Computed values

| Formula | Space group | System | Method | Remark | Result |
|---|---|---|---|---|---|
| Cl6 Fr2 Rb1 Yb1 | Fm-3m | - | r²SCAN+rVV10 | - | magnetic moment 0.10 μ_B/atom |
| Ca3 Se4 Sr1 | P4/mmm | - | r²SCAN+rVV10 | - | average Sr Bader charge 1.48 e; average Ca Bader charge 1.51 e; average Se Bader charge -1.50 e |
| rock-salt GaTe | Fm-3m | - | r²SCAN with the coupling to phonons | - | γ (r2SCAN) 3.01 mJ/(mol K²) |
| NbF5 | P4/n | at 6 GPa | DFT-LDA | - | theoretical Eg 4.99 eV |
| Si-terminated X1 oxyorthosilicate-structured La2SiO5(010)/Na(110) interface | - | - | r²SCAN+rVV10 | this method failed a lab check: a work of adhesion's change between two substrates | interfacial work of separation 0.56 J/m^2; W_adh (upper limit 2 × metal surface energy) 0.53 J/m^2; angle of contact 0 ° |
| Al2(B3O7)(OH) | Pnma | (001) surface, ending in O over 2 Al | r2SCAN meta-GGA | - | surface energy γ 0.98 J/m^2 |
| α-SrSiO3 | C2/c | -1.2% uniaxial strain along [010] | B3PW91 | - | theoretical Eg 6.78 eV |
| Al2 As1 In2 N2 P1 | Pmm2 | biaxial ε∥ = +2%, (100) plane | HISS | - | minimum optical phonon frequency ω_min at the Γ point (imaginary modes negative) 91.84 cm⁻¹ |
| Be4 Ge1 Te5 | P3m1 | - | DD-r²SCANH with spin-orbit coupling | - | theoretical Eg 1.39 eV |
| MnAl2SnO6 | R3 | - | HISS | - | theoretical Eg 4.33 eV |
| Cu7 Mn1 | Fm-3m | absolute temperature 300 K | r2SCAN meta-GGA | - | cubic-to-harmonic force ratio in percent at classical thermal displacements 19; percentage contribution of four-phonon processes to the scattering of heat-carrying phonons 14 |
| Al5 Hf1 Ru6 | Immm | - | r2SCAN meta-GGA | - | bandgap calculated with spin–orbit coupling (SOC) 0.00 eV |